Simulation summary

[PET-OMat-S (machine-learned potential)] ordered NbW0.5Mo0.5 [No. 123], neutral Vac_Mo defect, 32-atom cell, μi = μi(pure element): E_form = 3.02 eV
[r2SCAN] BaSrZn10 [Pmmm]: heat of formation = -0.20 eV atom⁻¹